DFT results

crystal  space group  method  εs
Mg3WN4  Pmn21  r2SCAN  8.8